{"formula": "Au-Cu-Sn compound AuCuSn2", "sg": "P-3m1, #164", "xc": "PBEsol", "DOS near EF (about ±0.2 eV) [states/eV per atom]": 0.321, "average electron speed at the Fermi level [10⁵ m/s]": 11.32, "arithmetic mean of the Voigt and Reuss shear moduli [GPa]": 31.94, "E_Hill [GPa]": 85.96, "C11 [GPa]": 122.5, "C12 [GPa]": 82.53}